DFT results

At the HSE06 hybrid DFT level, CdSb4Te7 [P-3m1] shows a calculated smallest valence-to-conduction band separation at the same k-point of 0.53 eV and a calculated Eg (with SOC) of 0.13 eV.
At the r2SCAN meta-GGA level, YIr4B4 [P42/n] shows an Y 4d contribution to N(EF) in states per eV per Y atom of 0.27, an Ir 5d contribution to N(EF) in states per eV per Ir atom of 0.34 and a B 2p contribution to N(EF) in states per eV per B atom of 0.090.
According to DFT (PBEsol), Nb3AuN [Pm-3m] has a calculated bandgap of 0.00 eV.
According to r2SCAN+rVV10, the 121Sb Mössbauer spectrum of SrSbTe2F [P4/nmm] has a Sb Mössbauer shift δ (w.r.t. InSb) of -4.90 mm/s.
At the r2SCAN meta-GGA level, KCON5 [P21/c] shows an E above hull of 569 meV/atom, an E_coh of 4.41 eV per atom and a volumetric mass density of 2.17 g cm⁻³.
At the SOGGA level, Sc2O2ClBr [P4mm] shows an electron band mass of 2.32 mₑ.
At the r2SCAN+rVV10 level, C18H14N2O4Zn [C2/c] shows a me* at 10° from the (100) plane normal of 3.8 mₑ, a me* along b of 8.4 mₑ and a conduction-band effective mass at 10° from the c axis of 15 mₑ.
At the r2SCAN meta-GGA level, C26H18N4Ni [Cmc21] (at p = 6 GPa) shows an electron band mass of 1.76 mₑ.
At the HSE06 + spin-orbit coupling level, the In0.4375Ga0.5625As0.75Sb0.25–In0.875Al0.0625Ga0.0625As heterointerface, (001) orientation, at the in-plane lattice constant of InP shows an electron barrier from In0.4375Ga0.5625As0.75Sb0.25 into In0.875Al0.0625Ga0.0625As of -0.199 eV, a hole barrier from In0.4375Ga0.5625As0.75Sb0.25 into In0.875Al0.0625Ga0.0625As of 0.245 eV, a calculated energy gap of In0.4375Ga0.5625As0.75Sb0.25 of 0.437 eV and a calculated energy gap of In0.875Al0.0625Ga0.0625As of 0.483 eV.
At the r2SCAN meta-GGA level, NH4YbP2O7 [P21/c] shows an E above hull of 0.0 meV/atom, an E_coh of 4.87 eV per atom, a volumetric mass density of 3.53 g cm⁻³ and a ΔHf (incl. SOC) of -2.029 eV per atom.
According to r2SCAN meta-GGA, AgAu8In2 [Immm] has a shear modulus of 16 GPa and a Young's modulus E of 46 GPa.
According to r2SCAN+rVV10, C26H28CoN6O8 [P-1] has an average Bader charge of N of -1.30 e, an average Bader charge of H of 0.30 e, an average Bader charge of Co of 1.42 e, an average Bader charge of C of 0.32 e and an average Bader charge of O of -1.26 e.
At the r2SCAN with HSE06 band edges level, an O monovacancy in Li4Ta3NbO12 [R3] (crystallographic site 9b, atomic coordinates (0.05, 0.34, 0.61)) (remark: further charges may be stable) shows a zero-phonon line (ZPL) for hole capture at q = +1 of 4.04 eV, a relaxation energy E_rel (hole capture, initial charge +1) of 1.15 eV, a mean phonon energy ħω for hole capture at q = +1 of 65 meV, a HR factor S, lower limit (h⁺ capture, charge state +1) of 17.6, a classical NMP hole-capture barrier (initial charge state +1) of 1.82 eV and an emission peak energy for radiative hole capture in charge state +1 of 2.89 eV.
According to r2SCAN meta-GGA, the (10-11) surface of Hf4N3 [R3m] has a surface energy of 2.03 J m-2.
At the DFT (PBEsol) level, Ca3Sn2PbTe6 [C2/m] shows a bulk modulus B0 of 44 GPa.
According to r2SCAN+rVV10, In4GaBi2 [Cmmm] has an ε2 at 3 eV excluding the intraband (Drude) term of 13 and an ε2 at 5 eV excluding the intraband (Drude) term of 2.5.
According to r2SCAN+U, SrMn3(PO4)3 [Imma] has a bulk modulus B0 of 106 GPa.
At the r2SCAN+rVV10 level, C7H6N2O5 [Cc] shows a 2p orbital population per C atom (occupied states) of 2.7, a C 2p-band center vs. VBM (occupied states) of -4.65 eV, a 1s orbital population per H atom (occupied states) of 0.7, a H 1s-band center vs. VBM (occupied states) of -5.22 eV, a 2p orbital population per O atom (occupied states) of 4.3 and an O 2p-band center vs. VBM (occupied states) of -3.35 eV.
At the PET-OMAD-S (machine-learned potential) level, In2GaN3 [Imm2] shows a ΔEf of -0.18 eV per atom.
At the r2SCAN+rVV10 shifted to the HSE06 gap level, Cs2HgTl2Te2 [C2/m] shows a refractive index n (λ → ∞) of 2.86, an ε∞ of 8.15, a real refractive index (589 nm) of 3.74, a Δn (long-wavelength limit) of 0.580, a birefringence at 589 nm of 1.299 and a photon energy at which the direct absorption coefficient reaches 1 μm⁻¹ of 1.46 eV.
At the r2SCAN+rVV10 level, Ba2MnAs2 [Ibam] shows a per-axis rms displacement of Ba atoms from equilibrium at 0 K of 0.042 Å, a per-axis rms displacement of Mn atoms from equilibrium at 0 K of 0.048 Å and a per-axis rms displacement of As atoms from equilibrium at 0 K of 0.046 Å.
At the r2SCAN meta-GGA level, X1-Lu2SiO5 shows a peak center of the strongest Raman line of 868 cm-1, a Raman peak area percent (strongest line) of 12, a scattering efficiency of the strongest Raman-active phonon of 21 ×10⁻⁹ per cm per sr, a Raman scattering efficiency integrated over the whole spectrum of 180 ×10⁻⁹ per cm per sr and an average electronic contribution to the dielectric constant of 3.50.
According to r2SCAN meta-GGA, Zr3Mn2Ga [P4/mmm] has a width of the hyperbolic frequency range of 0.00 eV and a ⟨ε2^inter⟩ (800–2500 nm) of 42.
At the TASK level, a neutral C interstitial defect in TiCo2NiSi2 [P21/m] (simulation box of 24 atoms) shows a density of states within about 0.4 eV of the Fermi energy of 0.522 states/eV per atom.
According to r2SCAN+rVV10, C8H10O4 [P-1] has an E above hull of 231 meV/atom, an E_coh of 4.76 eV per atom and a volumetric mass density of 1.48 g cm⁻³.
At the r2SCAN meta-GGA level, Mg2SnS4 [I-42m] ((100) biaxial strain, ε = +1.2%) shows an elastic strain energy of 0.845 meV/atom and a mean in-plane normal stress in the tension-positive convention of 0.466 GPa.
At the HSE06 hybrid DFT level, RbAs4F13 [I-4] shows a calculated smallest valence-to-conduction band separation at the same k-point of 7.10 eV and a calculated Eg (with SOC) of 6.92 eV.
At the PBE0 level, LaSi2TaO8 [I-4] shows a calculated min. direct gap of 5.545 eV.
According to r2SCAN meta-GGA, Ag2ZnSnS4 [I-42m] has a net spin moment of 0.00 μB per atom.
At the r2SCAN meta-GGA level, melt-quenched amorphous N35Zr65 (remark: a learned potential made the glass; some cells are partly ordered; this method failed its lab check) shows a thermal conductivity (electron + phonon) at 100 K of 1.37 W/m-K, a thermal conductivity (electron + phonon) at 150 K of 1.93 W/m-K, a thermal conductivity (electron + phonon) at 200 K of 2.43 W/m-K, a thermal conductivity (electron + phonon) at 250 K of 2.92 W/m-K, a thermal conductivity (electron + phonon) at 400 K of 4.37 W/m-K and a thermal conductivity (electron + phonon) at 500 K of 5.37 W/m-K.
At the r2SCAN meta-GGA level, LaHfZn2 [P4/mmm] shows a wavelength at the reflectance minimum of 550 nm and a dip reflectivity R_dip of 52 %.
According to r2SCAN meta-GGA, the (100) face of LiSbF4 [P213] (outermost layer F, subsurface F, Sb and Li) has an energy of occupied surface states above the valence band maximum of 0.10 eV, an energy separation of unfilled surface states below the conduction-band bottom of 0.13 eV and a tensile surface stress τ averaged over in-plane directions of 0.2 N/m.